Ag4Zn6F19 (C2) | HSE06 hybrid DFT | magnitude of the largest Ag magnetic moment within atomic spheres 0.53 μ_B | magnitude of the largest F magnetic moment within atomic spheres 0.21 μ_B
MgCo2Mn4O12 (C2) | HSE06 hybrid DFT | magnitude of the largest Mn magnetic moment within atomic spheres 2.63 μ_B
Sr2VF6 (P21/c) | HSE06 hybrid DFT | magnitude of the largest V magnetic moment within atomic spheres 2.21 μ_B
Rb2K2PdO4 (C2/m) | HSE06 hybrid DFT | magnitude of the largest Pd magnetic moment within atomic spheres 0.68 μ_B | magnitude of the largest O magnetic moment within atomic spheres 0.34 μ_B
KNiInCl6 (P312) | HSE06 hybrid DFT | magnitude of the largest Ni magnetic moment within atomic spheres 1.70 μ_B
Ba3LaMn2O8 (Amm2) | HSE06 hybrid DFT | magnitude of the largest Mn magnetic moment within atomic spheres 3.12 μ_B
KNiAsF6 (P3) | HSE06 hybrid DFT | magnitude of the largest Ni magnetic moment within atomic spheres 1.73 μ_B
Sr2AlZrO6 (Fm-3m) | HSE06 hybrid DFT | magnitude of the largest O magnetic moment within atomic spheres 0.17 μ_B
Ni6Zn2C (P4/mmm) | HSE06 hybrid DFT | magnitude of the largest Ni magnetic moment within atomic spheres 0.68 μ_B
ScV2O6 (Cm) | HSE06 hybrid DFT | magnitude of the largest V magnetic moment within atomic spheres 0.70 μ_B
BaCo4InO7 (P1) | HSE06 hybrid DFT | magnitude of the largest Co magnetic moment within atomic spheres 2.85 μ_B | magnitude of the largest O magnetic moment within atomic spheres 0.22 μ_B
TlBiNiCl6 (P312) | HSE06 hybrid DFT | magnitude of the largest Ni magnetic moment within atomic spheres 1.70 μ_B
KV3O7 (C2/m) | HSE06 hybrid DFT | magnitude of the largest V magnetic moment within atomic spheres 0.72 μ_B
C40H28CuN2O6 (P-1) | HSE06 hybrid DFT | magnitude of the largest Cu magnetic moment within atomic spheres 0.78 μ_B
Bi2CoSnO6 (P2_1/c) | HSE06 hybrid DFT | magnitude of the largest Co magnetic moment within atomic spheres 2.64 μ_B
ordered Rb0.5K0.5FeBr4 (P-1) | HSE06 hybrid DFT | magnitude of the largest Fe magnetic moment within atomic spheres 3.93 μ_B | magnitude of the largest Br magnetic moment within atomic spheres 0.14 μ_B